Task: estimate the r²SCAN+rVV10 result for barium uranate (R-3m).
Answer: magnetic moment 0.00 μB per formula unit

Task: estimate the LDA (VWN) result for fct iron platinum.
Answer: magnetic moment 3.14 μB per formula unit

Task: estimate the DFT (PBEsol) result for UCu2Ge2 (I4/mmm) (remark: other calculations of this phase find no net moment).
Answer: total magnetic moment per formula unit 2.51 μB

Q: What does r2SCAN meta-GGA give for CsNi2F5 (Imma)?
A: The total spin moment per formula unit is 0.00 μB.

Q: What does DFT (PBE) give for CaPtTe (F-43m)?
A: The magnetic moment per formula unit is 0.00 μB.

Task: estimate the r²SCAN+rVV10 result for Nd2MoO6 (I4_1/acd) (remark: 4f moments left out).
Answer: net moment per formula unit 0.00 μB

Task: estimate the r²SCAN+U result for LiNbO3-type nickel(II) titanate.
Answer: net moment per formula unit 0.00 μB

Q: What does r2SCAN meta-GGA give for SiB4CO6 (F-43m)?
A: The magnetic moment is 0.00 μB per formula unit.

Q: What does r2SCAN meta-GGA give for Na4Hf3Ti9N16 (P1)?
A: The total magnetic moment per formula unit is 0.00 μB.

Q: What does DFT (PBEsol) give for tetragonal rutile vanadium dioxide?
A: The magnetic moment per formula unit is 0.99 μB.

Task: estimate the r2SCAN meta-GGA result for Ti5NbSn3 (P63/mcm).
Answer: total magnetic moment per formula unit 0.00 μB

Task: estimate the r²SCAN+rVV10 result for Hg3PuO2F6 (Cmmm).
Answer: magnetic moment 4.00 μB per formula unit

Q: What does r2SCAN meta-GGA give for Mg15Hf48AuN16 (Fmm2)?
A: The total magnetic moment is 0.00 μB/formula unit.

Q: What does r2SCAN meta-GGA give for CuCdO2 (Pmma)?
A: The total spin moment is 0.00 μB/formula unit.

Q: What does r2SCAN meta-GGA give for La6MnTe2 (P-62m)?
A: The magnetic moment is 0.19 μB/formula unit.

Q: What does r2SCAN meta-GGA give for MnRu2Sb (R-3m)?
A: The total magnetic moment per formula unit is 0.00 μB.